{"formula": "hexagonal CdS(0001)B/trigonal CaZn2As2(0001) interface, lattice match 2", "xc": "r2SCAN+rVV10 with HSE06 band edges", "valence band offset of CdS with respect to CaZn2As2 [eV]": -2.04, "conduction band offset of CdS with respect to CaZn2As2 [eV]": -1.06}
{"formula": "rhombohedral YOF(0001)/cubic SrTiO3(100) interface", "xc": "r2SCAN+rVV10 with HSE06 band edges", "valence band offset of YOF with respect to SrTiO3 [eV]": -0.509, "conduction band offset of YOF with respect to SrTiO3 [eV]": 2.81}
{"formula": "Fm-3m MgS(100) on F-43m GaSb(110)", "xc": "r2SCAN+rVV10 with HSE06 band edges", "valence band offset of MgS with respect to GaSb [eV]": -1.33, "conduction band offset of MgS with respect to GaSb [eV]": 1.89}
{"formula": "orthorhombic SrHfO3(001)/cubic RbAu(110) interface", "xc": "r2SCAN+rVV10 with HSE06 band edges", "valence band offset of SrHfO3 with respect to RbAu [eV]": -2.97, "conduction band offset of SrHfO3 with respect to RbAu [eV]": 2.59}
{"formula": "orthorhombic LaRhO3(001)/tetragonal SnO2(100) interface", "xc": "r2SCAN+rVV10 with HSE06 band edges", "valence band offset of LaRhO3 with respect to SnO2 [eV]": 1.49, "conduction band offset of LaRhO3 with respect to SnO2 [eV]": 0.782}
{"formula": "cubic PbSe(100)/cubic NaF(100) interface", "xc": "r2SCAN+rVV10 with HSE06 band edges", "valence band offset of PbSe with respect to NaF [eV]": 4.36, "conduction band offset of PbSe with respect to NaF [eV]": -4.17}
{"formula": "P-4m2 Si3Ge(112) [diamond structure (110)] on R3m MoS2(0001)", "xc": "r2SCAN+rVV10 with HSE06 band edges", "valence band offset of Si3Ge with respect to MoS2 [eV]": 0.22, "conduction band offset of Si3Ge with respect to MoS2 [eV]": -0.37}
{"formula": "orthorhombic SrGa2Te4(010)/rhombohedral GaGeTe(0001) interface", "xc": "r2SCAN+rVV10 with HSE06 band edges", "valence band offset of SrGa2Te4 with respect to GaGeTe [eV]": 0.227, "conduction band offset of SrGa2Te4 with respect to GaGeTe [eV]": 0.270}
{"formula": "I-4 ZnAl2Se4(100) on P63mc ZnO(11-20)", "xc": "r2SCAN+rVV10 with HSE06 band edges", "valence band offset of ZnAl2Se4 with respect to ZnO [eV]": -1.13, "conduction band offset of ZnAl2Se4 with respect to ZnO [eV]": -0.420}
{"formula": "tetragonal ZnSiAs2(110)/tetragonal CuInS2(110) interface", "xc": "r2SCAN+rVV10 with dielectric-dependent hybrid r2SCAN band edges", "remark": "not checked against measurements", "valence band offset of ZnSiAs2 with respect to CuInS2 [eV]": 0.35, "conduction band offset of ZnSiAs2 with respect to CuInS2 [eV]": 0.97}
{"formula": "tetragonal CaHCl(001)/cubic InAs(100) interface", "xc": "r2SCAN+rVV10 with HSE06 band edges", "valence band offset of CaHCl with respect to InAs [eV]": -2.78, "conduction band offset of CaHCl with respect to InAs [eV]": 1.85}
{"formula": "F-43m ScPdSb(110) on F-43m BN(110)", "xc": "r2SCAN+rVV10 with HSE06 band edges", "valence band offset of ScPdSb with respect to BN [eV]": 3.28, "conduction band offset of ScPdSb with respect to BN [eV]": -2.11}
{"formula": "cubic CaO(100)/trigonal CaMg2Sb2(0001) interface", "xc": "r2SCAN+rVV10 with HSE06 band edges", "valence band offset of CaO with respect to CaMg2Sb2 [eV]": -2.79, "conduction band offset of CaO with respect to CaMg2Sb2 [eV]": 1.35}
{"formula": "F-43m AlAs(110) on I-42d ZnSiAs2(110), fit 3", "xc": "r2SCAN+rVV10 with dielectric-dependent hybrid r2SCAN band edges", "remark": "this method missed its lab check", "valence band offset of AlAs with respect to ZnSiAs2 [eV]": -0.41, "conduction band offset of AlAs with respect to ZnSiAs2 [eV]": 0.05}
{"formula": "cubic ScPtSb(110)/cubic KCl(100) interface, lattice match 3", "xc": "r2SCAN+rVV10 with HSE06 band edges", "valence band offset of ScPtSb with respect to KCl [eV]": 5.01, "conduction band offset of ScPtSb with respect to KCl [eV]": -0.806}
{"formula": "GaSe(0001) (P-6m2)/hexagonal WSe2(0001) interface", "xc": "HSE06 hybrid DFT", "remark": "this method missed its lab check", "valence band offset of GaSe with respect to WSe2 [eV]": -0.40, "conduction band offset of GaSe with respect to WSe2 [eV]": -0.01}